AgCd2Ga (R3m, #160)
functional: r2SCAN
cell volume V (hexagonal axes): 232.9 Å³
number of atoms in the cell: 12
volume per atom: 19.40 Å³

LiMn2O2(PO4) (P-1, #2)
functional: r2SCAN+U
cell volume V (Z = 2): 209.0 Å³

WMoO5 (P-1, #2)
functional: r2SCAN+rVV10
cell volume V: 488.0 Å³
number of formula units Z: 6

Pb (Fm-3m, #225)
functional: PBE
cell volume V: 128.1 Å³
number of atoms in the cell: 4

layered Cs3Sb2I9
functional: PBE
cell volume V (14 atoms): 691.6 Å³

PtPdSe3S (Cm, #8)
functional: r2SCAN+D3(BJ)
cell volume V (Z = 2): 259.2 Å³
volume per atom: 21.60 Å³

GeSi4C5 (R3m)
functional: r2SCAN
cell volume V (hexagonal axes): 319.3 Å³
number of formula units Z: 3
volume per atom: 10.64 Å³

ordered PbSi0.25Ge0.75 (P3m1, #156)
functional: optB88-vdW
cell volume V (8 atoms): 263.8 Å³
volume per atom: 32.97 Å³

TaTi3 (Fm-3m, #225)
functional: LDA
remark: doubtful
cell volume V: 257.5 Å³
number of atoms in the cell: 16

C15 ZrV2 (Fd-3m)
functional: LDA
cell volume V: 371.2 Å³
number of atoms in the cell: 24

MnCu4Zn3 (R-3m, #166)
functional: r2SCAN
cell volume V (hexagonal axes): 303.4 Å³
number of atoms in the cell: 24

shandite-type Rh3Tl2S2
functional: r2SCAN
cell volume V (hexagonal axes): 396.3 Å³
number of atoms in the cell: 21
volume per atom: 18.87 Å³

BaZrIn6 (P4/mmm, #123)
functional: PBEsol
cell volume V: 202.4 Å³
number of atoms in the cell: 8

MgGa3As3Te (R3m, #160)
functional: r2SCAN+rVV10
cell volume V (hexagonal axes): 599.5 Å³
number of formula units Z: 3

Ti4Nb4Rh (I4/mmm, #139)
functional: r2SCAN
cell volume V (18 atoms): 303.3 Å³

MgPtAg2 (P4/mmm)
functional: r2SCAN
cell volume V: 65.48 Å³
number of atoms in the cell: 4

Cu3Ni2S12 (P2/m)
functional: r2SCAN+rVV10
cell volume V (Z = 1): 277.6 Å³

FeRuRh10 (C2/m, #12)
functional: PET-OMat-S (machine-learned potential)
remark: not the ground state
cell volume V: 330.9 Å³
number of atoms in the cell: 24

Bi5As11O23 (P1, #1)
functional: r2SCAN+rVV10
cell volume V: 605.3 Å³
number of formula units Z: 1
volume per atom: 15.52 Å³

InAl2As2P (P3m1)
functional: PBEsol
cell volume V (12 atoms): 284.0 Å³

Ho3PON4 (I4/mcm, #140)
functional: r2SCAN
cell volume V (36 atoms): 418.3 Å³
volume per atom: 11.62 Å³

Pb3TiO5 (P2_1, #4)
functional: r2SCAN
cell volume V (18 atoms): 325.1 Å³

CsBrF2 (P6_3/mmc, #194)
functional: r2SCAN
cell volume V: 249.0 Å³
number of formula units Z: 2
volume per atom: 31.13 Å³

HfZrIr4Zn2 (I-4m2)
functional: r2SCAN
cell volume V (32 atoms): 498.0 Å³

SnPt2S6 (P-31m)
functional: SevenNet-l3i5+D3(BJ) (machine-learned potential)
cell volume V: 177.4 Å³
number of atoms in the cell: 9

HgZn3STe3 (R3m, #160)
functional: r2SCAN
cell volume V (hexagonal axes, 24 atoms): 668.1 Å³

Pt2GaSe5F (Pm)
functional: r2SCAN+rVV10
cell volume V: 397.1 Å³
number of atoms in the cell: 18

PbCrO3 (Imma, #74)
functional: r2SCAN+rVV10
cell volume V: 226.2 Å³
number of formula units Z: 4

MgZn3S4 (Pm-3m)
functional: PBE
cell volume V: 137.0 Å³
number of atoms in the cell: 8

HfSnO4 (P-4m2)
functional: SevenNet-0 (machine-learned potential)
cell volume V: 69.99 Å³
number of formula units Z: 1
volume per atom: 11.67 Å³

Ti2Hg (I4/mmm, #139)
functional: r2SCAN+SOC
cell volume V (Z = 2): 107.5 Å³

MnSe2 (Pa-3, #205)
functional: MACE-MPA-0 (machine-learned potential)
remark: not the ground state
cell volume V: 227.2 Å³
number of formula units Z: 4